DFT results

compound  space group  functional  computed absorption onset relative to the band gap [eV]  lowest photon energy with direct absorption coefficient α_dir ≥ 10 μm⁻¹ [eV]  optical absorption coefficient for vertical transitions at a wavelength of 589 nm [per μm]  ideal solar cell efficiency η (thickness L = 0.5 μm, direct absorption) [%]
PdFeTeO₆  C2  r2SCAN+U shifted to the HSE06 gap  0.07  1.65  6.3  27.4
SnCu₂BaS₄  C2  r2SCAN shifted to the HSE06 gap  0.06  2.67  0.00  18.2
Sb₄O₂S₃  P1̄  r2SCAN+rVV10 shifted to the HSE06 gap  0.16  2.09  11  27.5
Sr2FeScAsO3  P4/nmm  r2SCAN shifted to the HSE06 gap  0.00  2.17  5.2  31.8